DFT results

Calculations on V3OF5 (No. 12) with r²SCAN+U yield an energy above the hull (EAH) of 31 meV per atom and a density of 4.10 g/cm³. With r²SCAN+rVV10, we obtain for C12H8F3N3O (No. 2) a formation energy of -0.32 eV per atom. Calculations on CrFeCo4Al2 (No. 166) with DFT (r2SCAN) yield a volume of 11.3 Å³ per atom. Calculations on NbNiGe (No. 139) with DFT (r2SCAN) yield a main component Vzz of the EFG tensor at Nb of -4.07 ×10²¹ V/m², a Nb quadrupolar asymmetry parameter ηQ of 0.00, a magnitude of CQ(Nb) of 31.5 MHz, a highest nuclear quadrupole resonance frequency of niobium of 5.24 MHz, a main component Vzz of the EFG tensor at Ni of -2.70 ×10²¹ V/m² and a Ni quadrupolar asymmetry parameter ηQ of 0.52. With DFT (r2SCAN), we obtain for Sr2AgZn4Sn3 (No. 115) an average Bader volume of Sr of 20.2 Å3, an average Bader volume of Ag of 24.4 Å3, an average Bader volume of Zn of 19.2 Å3 and an average Bader volume of Sn of 30.3 Å3. With DFT (LDA), we obtain for WReS4 (P-3m1) (remark: doubtful: it includes the strain energy of another functional's geometry) a formation energy of -0.74 eV per atom. Calculations on CsLiCd2Br6 (No. 15) with r²SCAN+rVV10 yield a main component Vzz of the EFG tensor at Cs of -3.91 ×10²¹ V/m², a Cs quadrupolar asymmetry parameter ηQ of 0.37, a magnitude of CQ(Cs) of 0.324 MHz, a highest nuclear quadrupole resonance frequency of cesium of 0.069 MHz, a main component Vzz of the EFG tensor at Li of -0.088 ×10²¹ V/m² and a Li quadrupolar asymmetry parameter ηQ of 0.16. Calculations on Ca2InGa2 (No. 65) with DFT (r2SCAN) yield a bulk modulus B of 42 GPa. Calculations on Ga2Se3 (010)/MgGeP2 (110) with r²SCAN+rVV10 with HSE06 band edges yield a VBO (film − the substrate) of -0.329 eV and a CBO (film − the substrate) of -0.359 eV. With DFT (r2SCAN), we obtain for ZrFe6Ge4 (No. 166) a shear modulus of 62 GPa and a Young's modulus E of 164 GPa. With r²SCAN+rVV10, we obtain for InSCl (No. 14) a main component Vzz of the EFG tensor at In of -17.5 ×10²¹ V/m², an In quadrupolar asymmetry parameter ηQ of 0.61, a magnitude of CQ(In) of 327 MHz, a highest nuclear quadrupole resonance frequency of indium of 52.8 MHz, a main component Vzz of the EFG tensor at S of -5.95 ×10²¹ V/m² and a S quadrupolar asymmetry parameter ηQ of 0.47. With DFT (r2SCAN), we obtain for Zr6B3N2 (No. 12) a density of electronic states g(E) within roughly 0.4 eV on either side of the Fermi level of 0.383 states/eV per atom. With DFT (r2SCAN), we obtain for CrAlF6 (No. 225) (on the lattice of MoAlF6) (remark: doubtful) a harmonic mean of the directional hole effective masses of 4.335 m₀. Calculations on a zirconium substitutional on titanium (Zr(Ti)) in Ruddlesden–Popper Sr3Ti2O7 (1 in 8) with DFT (PBEsol) yield a ΔE_sub of 0.01 eV. With AM05, we obtain for Cu2InGaO4 (No. 187) (remark: doubtful) a harmonic mean of the directional hole effective masses of 3.158 m₀. With r²SCAN with HSE06 band edges, we obtain for a lithium substitutional on zinc (Li(Zn)) in Sr2ZnS3 (No. 62) a no-phonon line energy for electron trapping by the defect in charge state 0 of 2.82 eV, a reorganisation energy λ for electron capture by a centre of charge 0 of 0.67 eV, an average vibrational quantum for electron capture by a centre of charge 0 of 28 meV, a lower-bound Huang-Rhys factor for capture of an electron by the defect with charge 0 of 23.8, a classical NMP barrier (e⁻ capture, initial charge state 0) of 1.75 eV and a photoluminescence peak energy for radiative recombination of a conduction-band electron with the defect in charge state 0 of 2.16 eV. Calculations on TeO3 (P-31c) with r²SCAN+rVV10 yield a shear modulus of 119 GPa and a Young's modulus E of 281 GPa. With r²SCAN+rVV10, we obtain for K2Tl2S3 (C2/m) a hole effective mass at 30° from the c* axis of 0.39 m₀, a mh* along b of 1.8 m₀ and a hole effective mass mh* at 8° to the [10−1] axis of 8.6 m₀. With DFT (r2SCAN), we obtain for Pt5Ag7 (No. 6) a density of electronic states g(E) within roughly 0.4 eV on either side of the Fermi level of 0.438 states/eV per atom. Calculations on La4Ir2Au5 (No. 10) with DFT (r2SCAN) yield a volume of 24.5 Å³ per atom. Calculations on a sulfur vacancy (V(S)) in WMoSeS3 (No. 156) (site 1b at 1/3 2/3 0.43) with r²SCAN+rVV10 with HSE06 band edges yield a (0/−1) CTL above the VBM of 0.79 eV, a (0/−1) CTL below the CBM of 0.33 eV, a (−1/−2) CTL above the VBM of 1.09 eV and a (−1/−2) CTL below the CBM of 0.03 eV. With DFT (r2SCAN), we obtain for a silicon–fluorine defect pair (Si(Hf)–F(O)) in HZO (No. 7) (an ordered alloy) (remark: some electrons of F_O–Si_Hf(-3) may be the host's own) a metastable (−3/−4) CTL above the VBM of 4.73 eV. Calculations on Hf2FeCoIr2In2 (P-4m2) with DFT (r2SCAN) yield a formation energy of -0.50 eV per atom. With DFT (r2SCAN), we obtain for SbGa3Se4Te2 (Cm) (+1.6% uniaxial strain along [100], other dimensions held) an elastic strain energy of 1.000 meV per atom and a uniaxial stress (tension positive) of 0.741 GPa.